Simulation summary

r2SCAN0 gives rock-salt MgS [Fm3̄m] an ω_TO(Γ) of 239 cm-1. As measured, it has a zone-centre TO phonon of 237 cm⁻¹ (NaCl type).

PET-OMat-S (machine-learned potential) gives Ti₄PAsBi₂ [P2/m] a volume of 19.8 Å³/atom.

DFT-r2SCAN predicts that Ca₂GeO₄ [P2₁/c] has a mean Bader basin volume V_Bader of Ca of 11.8 Å³, a mean Bader basin volume V_Bader of Ge of 7.8 Å³ and a mean Bader basin volume V_Bader of O of 15.0 Å³.

DFT-r2SCAN predicts that Ba₂RhTaO₆ [Fm3̄m] has a convex hull distance ΔE_hull of 17 meV/atom, an atomisation energy per atom of 6.19 eV atom⁻¹, a density ρ of 8.18 g/cm³ and a formation enthalpy with spin-orbit coupling of -2.736 eV atom⁻¹.

DFT-r2SCAN gives HfMoSi [P-62m] (on the lattice of TaMoSi) a resistivity ρ at 300 K of 76.8 μΩ-cm.

r2SCAN shifted to the HSE06 gap gives Cu₂MgSiSe₄ [I4̄2m] a long-wavelength refractive index of 2.57, an electronic dielectric constant of 6.62, a refractive index at a wavelength of 589 nm of 2.86, a long-wavelength Δn of 0.090, a refractive-index anisotropy at 589 nm of 0.118 and an absorption threshold for vertical transitions at α = 1 μm⁻¹ of 2.07 eV.

DFT-PBEsol predicts that MgTe [R3m] (at 1.5 GPa) (remark: without LO-TO splitting) has an ω_max(Γ) of 282 cm-1.

r2SCAN+rVV10 shifted to the HSE06 gap gives vacancy-ordered double perovskite Rb2HfCl6 [Fm-3m] an absorption threshold for vertical transitions at α = 10 μm⁻¹ of 5.70 eV, a direct absorption coefficient at 589 nm of 0.00 per μm and an ideal solar conversion efficiency of a 0.5 micron thick PV cell without phonon-assisted absorption of 0.0 %.